According to DFT-LDA, CdRh2 (space group No. 227) has a unit-cell volume (Z = 8) of 373.4 Å³.
At the PET-OMAD-S (machine-learned potential) level, PdSi (space group No. 221) shows a unit-cell volume (2 atoms) of 27.73 Å³.
According to HSE06 hybrid DFT, SmAgO2 (space group No. 166) has a unit-cell volume (hexagonal axes, 12 atoms) of 213.4 Å³.
According to r2SCAN+rVV10, K3IBr2 (space group No. 164) has a unit-cell volume of 225.0 Å³ and a number of formula units Z of 1.
At the DFT (PBEsol) level, Fe2PdMn (space group No. 156) (remark: not the ground state; doubtful) shows a unit-cell volume (Z = 1) of 45.77 Å³.
According to PET-OMat-S (machine-learned potential), SiC (space group No. 44) has a unit-cell volume (Z = 10) of 214.4 Å³.
At the MACE-MPA-0 (machine-learned potential) level, Sc6WSb2 (space group No. 189) shows a unit-cell volume of 205.2 Å³ and a number of formula units Z of 1.
At the MACE-MPA-0+D3(BJ) (machine-learned potential) level, BaSrTlTaO6 (space group F-43m) shows a unit-cell volume of 599.6 Å³, a number of formula units Z of 4 and a volume per atom of 14.99 Å³.
At the r2SCAN meta-GGA level, RhIrZnAl (space group No. 216) shows a unit-cell volume of 213.3 Å³ and a number of formula units Z of 4.
According to PET-MAD-S 1.6 (machine-learned potential), MgZn3S3Te (space group Amm2) has a unit-cell volume of 360.3 Å³, a number of atoms in the cell of 16 and a volume per atom of 22.52 Å³.
At the r2SCAN+SOC level, Ta2V4C3N3 (space group No. 156) shows a unit-cell volume of 113.7 Å³ and a number of atoms in the cell of 12.
At the PET-OMat-S (machine-learned potential) level, LaPdGa3 (space group No. 119) shows a unit-cell volume of 201.1 Å³ and a number of formula units Z of 2.
According to r2SCAN meta-GGA, CoMnFeTaO6 (space group No. 146) has a unit-cell volume (hexagonal axes) of 324.6 Å³, a number of formula units Z of 3 and a volume per atom of 10.82 Å³.
At the r2SCAN meta-GGA level, YPt2Ge2 (space group No. 129) shows a unit-cell volume of 184.3 Å³, a number of atoms in the cell of 10 and a volume per atom of 18.43 Å³.
According to DFT (PBEsol), TlGaTe2 (space group No. 140) has a unit-cell volume (Z = 4) of 471.5 Å³.
According to r2SCAN meta-GGA, Na2YbGeO4 (space group No. 121) has a unit-cell volume (Z = 2) of 238.7 Å³.
At the DFT (PBE) level, C15 NdIr2 shows a unit-cell volume (24 atoms) of 455.0 Å³.
At the r2SCAN meta-GGA level, Nb3B2 (space group No. 127) shows a unit-cell volume of 126.9 Å³, a number of formula units Z of 2 and a volume per atom of 12.69 Å³.
According to MEAM (force field), CoV (space group Pm-3m) has a unit-cell volume (Z = 1) of 22.66 Å³ and a volume per atom of 11.33 Å³.
According to r2SCAN+rVV10, PbBe4Hf4Te4 (space group C2/m) has a unit-cell volume (26 atoms) of 550.4 Å³ and a volume per atom of 21.17 Å³.
According to r2SCAN meta-GGA, Au2Al2SSe3 (space group C2) has a unit-cell volume of 378.3 Å³ and a number of formula units Z of 2.
At the DFT (PBEsol) level, PtCuAl (space group No. 44) shows a unit-cell volume (Z = 2) of 80.18 Å³ and a volume per atom of 13.36 Å³.
According to r2SCAN meta-GGA, Sc2TaNbN4O2 (space group No. 6) has a unit-cell volume of 121.0 Å³ and a number of formula units Z of 1.
At the HSE06 hybrid DFT level, wurtzite GaP (space group P63mc) shows a unit-cell volume (Z = 2) of 81.33 Å³ and a volume per atom of 20.33 Å³.
At the rev-vdW-DF2 level, PdGeTe3 (space group C2/m) shows a unit-cell volume of 598.5 Å³ and a number of atoms in the cell of 20.
At the DFT (PBE) level, BaIn2P2 (space group No. 194) shows a unit-cell volume of 286.3 Å³ and a number of formula units Z of 2.
At the rev-vdW-DF2 level, Ta2Mo3 (space group No. 12) shows a unit-cell volume (10 atoms) of 164.4 Å³ and a volume per atom of 16.44 Å³.
At the DFT (PBE) level, Pb2SnTiO6 (space group Amm2) shows a unit-cell volume (20 atoms) of 299.0 Å³.
At the r2SCAN+U level, CdMn3O6 (space group No. 146) shows a unit-cell volume (hexagonal axes, 30 atoms) of 323.7 Å³ and a volume per atom of 10.79 Å³.
According to revTPSS, IrPt (space group No. 221) has a unit-cell volume (Z = 1) of 29.68 Å³.
According to r2SCAN meta-GGA, Si2BAs (space group No. 33) has a unit-cell volume (16 atoms) of 259.0 Å³ and a volume per atom of 16.19 Å³.
At the r2SCAN meta-GGA level, CaY3Pt4Zn2 (space group No. 5) shows a unit-cell volume of 411.7 Å³, a number of atoms in the cell of 20 and a volume per atom of 20.58 Å³.